Simulation summary

scheelite-type SrMoO4 (I41/a), interstitial H
functional: DD-RSH-CAM
(+/0) defect level above the top of the valence band: 4.72 eV
(+/0) defect level below the bottom of the conduction band: 2.30 eV
(0/−) defect level above the top of the valence band: 6.51 eV
(0/−) defect level below the bottom of the conduction band: 0.51 eV

Y2MoO3(SeO3)3 (P-1), Mo-site Nb (Nb_Mo)
functional: r²SCAN with HSE06 band edges
remark: further charges may be stable
(+/−) defect level above the top of the valence band: 1.21 eV
(+/−) defect level below the bottom of the conduction band: 2.98 eV

ZnC6H2O4N2·2H2O (P-1), O vacancy (V_O), site 2i at 0.44 0.29 0.13
functional: r²SCAN+rVV10 with HSE06 band edges
remark: further charges may be stable
(2+/0) defect level above the top of the valence band: 2.10 eV
(2+/0) defect level below the bottom of the conduction band: 1.50 eV

tetragonal ZrO2, Zr-site Al (Al_Zr)
functional: DD-RSH-CAM
remark: further charges may be stable
(+/−) defect level above the top of the valence band: 2.20 eV
(+/−) defect level below the bottom of the conduction band: 4.45 eV

CsK2Ho(PO4)2 (P-3m1), O-site N (N_O), site 6i at 0.18 0.82 0.66
functional: DD-RSH-CAM
remark: 4f levels left out
(+/0) defect level above the top of the valence band: 2.99 eV
(+/0) defect level below the bottom of the conduction band: 6.29 eV
(0/−) defect level above the top of the valence band: 4.62 eV
(0/−) defect level below the bottom of the conduction band: 4.66 eV

double perovskite Ba2MgMoO6, Ba-site Dy (Dy_Ba)
functional: HSE06
remark: further charges may be stable; 4f levels left out
(+/0) defect level above the top of the valence band: 2.97 eV
(+/0) defect level below the bottom of the conduction band: 0.48 eV

B-Ta2O5, interstitial Co (Co_i)
functional: HSE06
remark: further charges may be stable
(4+/3+) defect level above the top of the valence band: 0.44 eV
(4+/3+) defect level below the bottom of the conduction band: 4.27 eV
(3+/2+) defect level above the top of the valence band: 1.55 eV
(3+/2+) defect level below the bottom of the conduction band: 3.16 eV
(2+/+) defect level above the top of the valence band: 3.71 eV
(2+/+) defect level below the bottom of the conduction band: 0.99 eV

quartz (SiO2) (P3221), B-Li pair (B_Si–Li_i)
functional: HSE06
(+/0) defect level above the top of the valence band: 0.68 eV
(+/0) defect level below the bottom of the conduction band: 7.10 eV

Al7BN8 (Cm), interstitial As (As_i)
functional: DD-RSH-CAM
(+/0) defect level above the top of the valence band: 3.36 eV
(+/0) defect level below the bottom of the conduction band: 2.60 eV

CaMg2Bi2 (P-3m1), Bi-site C (C_Bi)
functional: r²SCAN+rVV10 with HSE06 band edges
(0/−) defect level above the top of the valence band: 0.01 eV
(0/−) defect level below the bottom of the conduction band: 1.10 eV

Ag2BeGeSe4 (I-4), Se-site F (F_Se)
functional: r²SCAN with HSE06 band edges
(+/0) defect level above the top of the valence band: 0.53 eV
(+/0) defect level below the bottom of the conduction band: 1.16 eV
(0/−) defect level above the top of the valence band: 0.83 eV
(0/−) defect level below the bottom of the conduction band: 0.86 eV

Zn3BeSe4 (P-43m), native Zn interstitial (Zn_i)
functional: HSE06
remark: further charges may be stable
(2+/0) defect level above the top of the valence band: 2.06 eV
(2+/0) defect level below the bottom of the conduction band: 0.92 eV